First-principles data

At the r2SCAN+rVV10 level, C$_{12}$H$_{9}$Ag$_{3}$As$_{2}$N$_{2}$O$_{12}$ (space group P-1) shows a hole density of states mass of 6.6 m_e, an effective density of valence states at 300 K of 4.2e+20 per cm³ and a distance to the next valence band of 0.06 eV.